Computed values

We ran r2SCAN+U on Sr3FeScO6 (No. 167) and found that its vibrational entropy (50 K) is 13 J/(mol K), its vibrational entropy (100 K) is 59 J/(mol K), its vibrational entropy (200 K) is 162 J/(mol K), its vibrational entropy (298 K) is 245 J/(mol K), its vibrational entropy (600 K) is 419 J/(mol K) and its vibrational entropy (1000 K) is 554 J/(mol K). When Zn3MnSe4 (No. 121) is calculated with r²SCAN, the vibrational entropy (50 K) is 38.4 J/(mol K), the vibrational entropy (100 K) is 108.0 J/(mol K), the vibrational entropy (200 K) is 217.6 J/(mol K), the vibrational entropy (298 K) is 292.0 J/(mol K), the vibrational entropy (600 K) is 427.2 J/(mol K) and the vibrational entropy (1000 K) is 528.0 J/(mol K). We ran r2SCAN+rVV10 on Ba2InSbO (No. 11) and found that its vibrational entropy (50 K) is 38.0 J/(mol K), its vibrational entropy (100 K) is 91.5 J/(mol K), its vibrational entropy (200 K) is 163.0 J/(mol K), its vibrational entropy (298 K) is 209.0 J/(mol K), its vibrational entropy (600 K) is 294.0 J/(mol K) and its vibrational entropy (1000 K) is 357.0 J/(mol K). We ran r²SCAN on filled skutterudite SrRu4Sb12 and found that its vibrational entropy (50 K) is 75 J/(mol K), its vibrational entropy (100 K) is 236 J/(mol K), its vibrational entropy (200 K) is 481 J/(mol K), its vibrational entropy (298 K) is 641 J/(mol K), its vibrational entropy (600 K) is 932 J/(mol K) and its vibrational entropy (1000 K) is 1146 J/(mol K). When zinc-blende ZnS is calculated with r²SCAN, the vibrational entropy (50 K) is 5.8 J/(mol K), the vibrational entropy (100 K) is 18.2 J/(mol K), the vibrational entropy (200 K) is 41.2 J/(mol K), the vibrational entropy (298 K) is 58.4 J/(mol K), the vibrational entropy (600 K) is 91.2 J/(mol K) and the vibrational entropy (1000 K) is 116.4 J/(mol K). When it is measured, the standard entropy is 57.7 J/(mol K) (298 K, more stable of two crystalline forms). When ZrTeS2 (No. 11) is calculated with r2SCAN+rVV10, the vibrational entropy (50 K) is 12.8 J/(mol K), the vibrational entropy (100 K) is 40.0 J/(mol K), the vibrational entropy (200 K) is 88.8 J/(mol K), the vibrational entropy (298 K) is 123.6 J/(mol K), the vibrational entropy (600 K) is 190.4 J/(mol K) and the vibrational entropy (1000 K) is 240.4 J/(mol K). We ran r2SCAN+rVV10 on Ca2MgAs2 (Cmc21) and found that its vibrational entropy (50 K) is 14.5 J/(mol K), its vibrational entropy (100 K) is 52.0 J/(mol K), its vibrational entropy (200 K) is 117.0 J/(mol K), its vibrational entropy (298 K) is 162.5 J/(mol K), its vibrational entropy (600 K) is 246.5 J/(mol K) and its vibrational entropy (1000 K) is 309.5 J/(mol K). We ran r²SCAN on alpha-CdSO4 (Pmn21) and found that its vibrational entropy (50 K) is 15.0 J/(mol K), its vibrational entropy (100 K) is 42.0 J/(mol K), its vibrational entropy (200 K) is 88.2 J/(mol K), its vibrational entropy (298 K) is 124.2 J/(mol K), its vibrational entropy (600 K) is 204.6 J/(mol K) and its vibrational entropy (1000 K) is 274.2 J/(mol K). As measured, CdSO4 (Pmn21) has a standard entropy of 123 J/(mol K) (orthorhombic, 298 K).